DFT results

Q: What does r²SCAN+U give for the LaCrO$_3$ (211) surface (space group Pm-3m, no. 221) (top layer half a layer of O, then LaCrO)?
A: The change in distance of the outermost O atoms from the slab midplane on relaxation is 0.30 Å.

Q: What does r²SCAN+rVV10 give for the Nd$_2$TeS$_2$ (0001) surface (space group P-3m1, no. 164) (top layer S, then Nd)?
A: The change in distance of the outermost S atoms from the slab midplane on relaxation is 0.13 Å.